Computed values

Calculations on ZnHfN2 (space group P3m1) with GGA-PBEsol yield an atomic volume of 11.9 Å³ per atom.
With r²SCAN, we obtain for Sr2LaO3 (space group Immm) a crystallographic density D_x of 5.88 g/cc, an E_compound − E_competing phases of 78 meV per atom, an atomisation energy per atom of 5.62 eV/atom and an electronic density of states at the Fermi level N(E_F) of 0.26 per eV per atom.
Calculations on Sr2CaSe3 (space group No. 164) with SCAN yield a formation enthalpy of -2.31 eV/atom.
With r²SCAN, we obtain for CuZnAs (space group No. 186) (+1.6% (11-20) biaxial strain) an atomic volume of 18.1 Å³ per atom.
Calculations on Zn2(AsO4)(OH) (space group Pnnm) with r²SCAN yield a m_h* (∥ b) of 1.4 m_e, a m*_h,∥c of 2.9 m_e and a m_h* along a of 6.2 m_e.
Calculations on Ni3Cd (space group I4/mmm) (on the lattice of Ni3Ga) with GGA-PBEsol yield a D(E) averaged from about 0.2 eV below to about 0.2 eV above E_F of 1.277 states/eV per atom, an average band velocity magnitude at E_F of 1.770 10⁵ m/s, a spin polarization near the Fermi level of -50.36 %, an isotropic shear modulus μ (Hill approximation) of 76.46 GPa, an E_VRH of 211.6 GPa and an elastic tensor component C11 of 358.1 GPa.
Calculations on Sc5Se6 (space group C2/m) with r²SCAN yield a clean-limit coherence length (r2SCAN) of 2007 nm, a clean-limit London penetration depth (r2SCAN) of 59 nm, a λ_ep⟨(ħω)²⟩ with the r²SCAN functional of 169 meV² and a logarithmic moment ω_log of the Eliashberg spectral function at the r2SCAN level of 18.8 meV.
Calculations on YAsP4 (space group No. 11) (evaluated at temperature T = 600 K) with r²SCAN yield a lattice contribution to the thermal conductivity of 3.9 W/m·K, a κ_L (isotopically pure) of 3.9 W/m·K, a lattice thermal conductivity κ_L for 100 nm grains of 2.7 W/m·K, a phonon thermal diffusivity D_ph of 2.0 mm²/s, an isochoric heat capacity per unit volume of 1.89 MJ/(m³ K) and a heat-capacity-weighted anharmonic linewidth-to-frequency ratio in percent of 2.1.
With PBEsol+SOC, we obtain for PdFeOTe (space group No. 129) a magnetic moment per atom of 0.78 μ_B/atom.
With r2SCAN+rVV10, we obtain for Sn2TeSe3 (space group No. 31) a real part of the dielectric function at 633 nm of 12 and an absorptive part ε_2 of the complex permittivity for 633 nm light of 10.
With HSE, we obtain for VCo3Te4 (space group No. 215) a formation enthalpy of 0.19 eV/atom.
Calculations on HfNbMo6 (space group No. 123) with GGA-PBEsol yield an atomic volume of 16.0 Å³ per atom.